DFT (PBEsol) run on orthorhombic lanthanum orthotantalate, +1.5% biaxial strain in the (100) plane finished: frequency of the lowest Γ-point optical mode (negative values denote imaginary frequencies) = 64.67 1/cm
r²SCAN with HSE06 band edges run on CuMg₂AlSe₄ [I-42m, No. 121], Be substitutional on Al finished: number of unpaired electrons (q = 0) = 1, number of unpaired electrons (q = -1) = 0.00